Lu2Bi3 (P4/nmm) by r2SCAN+rVV10 → cell volume V (10 atoms) 308.8 Å³, volume per atom 30.88 Å³
Lu5Ga3 (P63/mcm) by r2SCAN+rVV10 → cell volume V (16 atoms) 375.7 Å³
HfZr3Si2 (Fmm2) by r2SCAN+rVV10 → cell volume V 457.0 Å³, number of formula units Z 4
LiCdBO3 (P-1) by PET-OMAD-S (machine-learned potential) → cell volume V 131.7 Å³, number of formula units Z 2
FePd2Ni (P2/m) by DFT-PBEsol → cell volume V 51.94 Å³, number of atoms in the cell 4, volume per atom 12.99 Å³
RhPS (Pca21) by DFT-r2SCAN → cell volume V (Z = 4) 181.9 Å³, volume per atom 15.16 Å³
Hf4MgN2S (P-6m2) by MS0 → cell volume V 124.4 Å³, number of formula units Z 1
Ta3NbC4 (C2/m) by PET-OMat-S (machine-learned potential) → cell volume V 180.4 Å³, number of formula units Z 2
ZrHf2N4 (R3m) by DFT-PBEsol → cell volume V (hexagonal axes) 552.3 Å³, number of atoms in the cell 42
Pd4AuCuSn4 (Pm) by DFT-r2SCAN → cell volume V (10 atoms) 189.4 Å³
KPuVO5 (C2/c) by DFT-r2SCAN → cell volume V (32 atoms) 526.1 Å³
Pt4GePb (P-6m2) by DFT-r2SCAN → cell volume V 101.6 Å³, number of formula units Z 1
MnRhPtCu (F-43m) by DFT-r2SCAN → cell volume V (Z = 4) 218.1 Å³
HoTiO3Cl (C2/m) by r2SCAN+rVV10 → cell volume V 347.0 Å³, number of atoms in the cell 24
Mg3Ni2Rh2Sn5 (R3m) by DFT-r2SCAN → cell volume V (hexagonal axes, 36 atoms) 708.8 Å³
LiSr5Si2Bi (Pnma) by DFT-r2SCAN → cell volume V (36 atoms) 1173 Å³, volume per atom 32.57 Å³
Ir2Cu4Al9 (P-3m1) by DFT-r2SCAN → cell volume V 225.5 Å³, number of formula units Z 1, volume per atom 15.03 Å³
VMo5Ge2 (P-4m2) by DFT-r2SCAN → cell volume V 117.7 Å³, number of atoms in the cell 8
PdMg4 (Ccce) by rev-vdW-DF2 → cell volume V 441.2 Å³, number of atoms in the cell 20, volume per atom 22.06 Å³
Na2K3Br5 (C2/m) by GAM → cell volume V 680.9 Å³, number of formula units Z 2
TaGeSi (P4mm) by MACE-MPA-0 (machine-learned potential) → cell volume V (12 atoms) 186.5 Å³
IrVO5 (Pnma) by r2SCAN+U → cell volume V (28 atoms) 428.1 Å³, volume per atom 15.29 Å³
Y3AuN (Pm-3m) by DFT-r2SCAN → cell volume V 106.6 Å³, number of atoms in the cell 5
Cu5InO4 (Pbcn) by DFT-r2SCAN → cell volume V (80 atoms) 995.2 Å³